Computed values

[Boltzmann equation in r2SCAN] Gd5 O12 Y3 [I2₁2₁2₁, no. 24]: share of the lattice thermal conductivity that is tunnelling between modes at 300 K by the Boltzmann equation in r2SCAN = 5.79 %, mean width of the phonons, as a share of their frequency, at 300 K by the Boltzmann equation in r2SCAN = 1.48 %
[HSE06 + spin-orbit coupling] In6 O12 Te1 [R3̄, no. 148], holes (remark: The holes are so heavy that they may hop rather than move in bands, which the calculation assumes): Seebeck coefficient at 600 K (doping 1e+18 per cm³) = 892 μV/K, Seebeck coefficient at 600 K (doping 1e+19 per cm³) = 694 μV/K, Seebeck coefficient at 600 K (doping 1e+20 per cm³) = 496 μV/K, Seebeck coefficient at 600 K (doping 1e+21 per cm³) = 299 μV/K
[DD-RSH-CAM] 3C-silicon carbide, calcium dopant on a silicon site: emission width at 300 K (electron capture at charge +1) = 0.43 eV
[PBEsol] Ni1 Pt1 [Amm2, no. 38]: reflectance at 589 nm = 69.89 %, refractive index at 589 nm = 2.455, extinction coefficient at 589 nm = 4.546, refractive index at 193 nm = 1.415, extinction coefficient at 193 nm = 1.580
[r2SCAN+U with independent particles and r2SCAN+U's gap] Nb1 O6 Sr2 V1 [I4/m, no. 87]: spread of the onset of absorption between polarisations = 0.06 eV, electronic permittivity by independent particles = 5.69, absorption coefficient at 589 nm = 0.05 per μm, limiting solar efficiency of a film 30 nm thick = 0.9 %
[PBEsol] Bi1 F6 Tl1 [R3̄, no. 148]: density = 5.655 g/cm³, mean distance to the nearest neighbour = 2.184 Å, lattice constant a = 5.906 Å, lattice constant c = 15.38 Å, mean distance from the Tl site to its 6 nearest neighbours = 2.175 Å
[r2SCAN+rVV10] La2 O5 Ti1 [Cmcm, no. 63]: formation energy = -3.52 eV per atom
[r2SCAN+rVV10] Na5P3O10·6H2O [P-1]: mean Bader basin volume (Na) = 8.6 Å³, mean Bader basin volume (H) = 1.9 Å³, mean Bader basin volume (P) = 2.9 Å³, mean Bader basin volume (O) = 18.0 Å³
[r2SCAN+rVV10] cubic NaCl(110)/orthorhombic MgGeN₂(010) junction: work of separation = 0.584 J/m², shortest distance across = 2.25 Å, interface dipole = -1.04 eV
[r2SCAN+U] B1 F3 Fe3 O3 [P6₃/m, no. 176]: energy above hull = 0.0 meV/atom, density = 4.12 g/cm³
[r2SCAN] Au1 Cu1 Pt1 Sc1 [I4̄m2, no. 119]: field gradient Vzz (Sc) = -1.52 ×10²¹ V/m², field gradient's asymmetry (Sc) = 0.00, quadrupole coupling size (Sc) = 8.07 MHz, highest NQR line (Sc) = 1.73 MHz, field gradient Vzz (Cu) = -4.08 ×10²¹ V/m², field gradient's asymmetry (Cu) = 0.00
[r2SCAN] Co5 Ni1 S8 [F4̄3m, no. 216], 600 K (remark: metallic, and in good metals electrons carry most of the heat; the lattice part leaves out scattering by electrons, so may be too high): lattice thermal conductivity = 9.0 W/(m K), isotopically pure lattice thermal conductivity = 9.1 W/(m K), lattice thermal conductivity in 100 nm grains = 5.9 W/(m K), lattice thermal diffusivity = 3.3 mm²/s, isochoric heat capacity = 2.71 MJ/(m³ K), heat capacity weighted anharmonic linewidth percent of frequency = 1.3